DFT results

When Sr4Pt (#221) is calculated with r2SCAN, the wavelength of the reflectance dip is 440 nm and the R at the reflectance dip is 26 %.

When Sr2Rh2Al (Immm) is calculated with r2SCAN, the wavelength of the reflectance dip is 440 nm and the R at the reflectance dip is 43 %.

We ran r2SCAN on MoIrPt2 (#25) and found that its wavelength of the reflectance dip is 720 nm and its R at the reflectance dip is 66 %.

We ran r2SCAN on La2IrZn (#11) and found that its wavelength of the reflectance dip is 480 nm and its R at the reflectance dip is 43 %.

When Ti3IrN (#221) is calculated with r2SCAN, the wavelength of the reflectance dip is 480 nm and the R at the reflectance dip is 45 %.

We ran r2SCAN on MgZr3N4 (I4/mmm) and found that its wavelength of the reflectance dip is 480 nm and its R at the reflectance dip is 12 %.

We ran r2SCAN on Sc5ZrPd4 (#123) and found that its wavelength of the reflectance dip is 400 nm and its R at the reflectance dip is 27 %.

We ran r2SCAN on LiPaNi4 (F-43m) and found that its wavelength of the reflectance dip is 550 nm and its R at the reflectance dip is 54 %.

When HfTiPd4Al2 (P-6m2) is calculated with r2SCAN, the wavelength of the reflectance dip is 480 nm and the R at the reflectance dip is 42 %.

We ran r2SCAN+rVV10 on KMnTe2 (#119) and found that its wavelength of the reflectance dip is 670 nm and its R at the reflectance dip is 4 %.

When Ba2VSe5 (Cm) is calculated with r2SCAN+rVV10, the wavelength of the reflectance dip is 400 nm and the R at the reflectance dip is 22 %.

When Sc2ZrNi2 (P4/mbm) is calculated with r2SCAN, the wavelength of the reflectance dip is 480 nm and the R at the reflectance dip is 49 %.